First-principles data

Q: What does r2SCAN+U give for As2HfMnO8 (I-4m2) (600 K)?
A: The frequency at which the normalised accumulated lattice thermal conductivity reaches 50% is 73 cm⁻¹ and the frequency at which the normalised accumulated lattice thermal conductivity reaches 90% is 193 cm⁻¹.

Task: estimate the r2SCAN+rVV10 result for CuInSe4Sn (I-4) (600 K).
Answer: frequency at which the normalised accumulated lattice thermal conductivity reaches 50% 31 cm⁻¹ and frequency at which the normalised accumulated lattice thermal conductivity reaches 90% 55 cm⁻¹

Q: What does r²SCAN give for F3Tl (Pnma) (300 K)?
A: The frequency at which the normalised accumulated lattice thermal conductivity reaches 50% is 49 cm⁻¹ and the frequency at which the normalised accumulated lattice thermal conductivity reaches 90% is 208 cm⁻¹.

Task: estimate the r2SCAN+rVV10 result for AlSb (300 K).
Answer: frequency at which the normalised accumulated lattice thermal conductivity reaches 50% 59 cm⁻¹ and frequency at which the normalised accumulated lattice thermal conductivity reaches 90% 100 cm⁻¹

Q: What does r²SCAN give for Sc2GeO5 (C2/c) (at 300 K)?
A: The frequency at which the normalised accumulated lattice thermal conductivity reaches 50% is 67 cm⁻¹ and the frequency at which the normalised accumulated lattice thermal conductivity reaches 90% is 144 cm⁻¹.

Task: estimate the r2SCAN+rVV10 result for FeNbTe3 (P21/m) (at 300 K).
Answer: frequency at which the normalised accumulated lattice thermal conductivity reaches 50% 38 cm⁻¹ and frequency at which the normalised accumulated lattice thermal conductivity reaches 90% 78 cm⁻¹

Task: estimate the r²SCAN result for Ge3RhSr (I4mm) (300 K).
Answer: frequency at which the normalised accumulated lattice thermal conductivity reaches 50% 65 cm⁻¹ and frequency at which the normalised accumulated lattice thermal conductivity reaches 90% 134 cm⁻¹

Task: estimate the r2SCAN+rVV10 result for AgCu2NbSe4 (P-42m) (300 K).
Answer: frequency at which the normalised accumulated lattice thermal conductivity reaches 50% 26 cm⁻¹ and frequency at which the normalised accumulated lattice thermal conductivity reaches 90% 57 cm⁻¹

Task: estimate the r²SCAN result for ClEuF (P4/nmm) (300 K).
Answer: frequency at which the normalised accumulated lattice thermal conductivity reaches 50% 56 cm⁻¹ and frequency at which the normalised accumulated lattice thermal conductivity reaches 90% 228 cm⁻¹

Task: estimate the r2SCAN+rVV10 result for Lu(OH)2Cl (P21/m) (at 300 K).
Answer: frequency at which the normalised accumulated lattice thermal conductivity reaches 50% 53 cm⁻¹ and frequency at which the normalised accumulated lattice thermal conductivity reaches 90% 160 cm⁻¹

Task: estimate the r2SCAN+U+rVV10 result for Cl6NiRb2 (Fm-3m) (300 K).
Answer: frequency at which the normalised accumulated lattice thermal conductivity reaches 50% 42 cm⁻¹ and frequency at which the normalised accumulated lattice thermal conductivity reaches 90% 70 cm⁻¹

Q: What does r²SCAN give for MoO12Sc6 (R-3) (300 K)?
A: The frequency at which the normalised accumulated lattice thermal conductivity reaches 50% is 70 cm⁻¹ and the frequency at which the normalised accumulated lattice thermal conductivity reaches 90% is 230 cm⁻¹.

Task: estimate the r2SCAN+U result for Mg14NiCoO16 (Pmmm) (at 300 K).
Answer: frequency at which the normalised accumulated lattice thermal conductivity reaches 50% 94 cm⁻¹ and frequency at which the normalised accumulated lattice thermal conductivity reaches 90% 323 cm⁻¹

Task: estimate the r²SCAN result for Ba2OP2Zn2 (C2/m) (300 K).
Answer: frequency at which the normalised accumulated lattice thermal conductivity reaches 50% 42 cm⁻¹ and frequency at which the normalised accumulated lattice thermal conductivity reaches 90% 115 cm⁻¹

Q: What does r²SCAN give for S4SrTb2 (Pnma) (300 K)?
A: The frequency at which the normalised accumulated lattice thermal conductivity reaches 50% is 42 cm⁻¹ and the frequency at which the normalised accumulated lattice thermal conductivity reaches 90% is 104 cm⁻¹.

Q: What does r²SCAN give for B2CaO4 (Pbcn) (300 K)?
A: The frequency at which the normalised accumulated lattice thermal conductivity reaches 90% is 801 cm⁻¹.

Q: What does r²SCAN give for Th2PON (P3m1) (at 600 K)?
A: The frequency at which the normalised accumulated lattice thermal conductivity reaches 50% is 60 cm⁻¹ and the frequency at which the normalised accumulated lattice thermal conductivity reaches 90% is 119 cm⁻¹.

Task: estimate the r2SCAN+U result for CaFe2O14P4 (P-1) (300 K).
Answer: frequency at which the normalised accumulated lattice thermal conductivity reaches 50% 71 cm⁻¹ and frequency at which the normalised accumulated lattice thermal conductivity reaches 90% 253 cm⁻¹

Q: What does r²SCAN give for Ca2RhNbO6 (P21/c) (at 600 K)?
A: The frequency at which the normalised accumulated lattice thermal conductivity reaches 50% is 81 cm⁻¹ and the frequency at which the normalised accumulated lattice thermal conductivity reaches 90% is 264 cm⁻¹.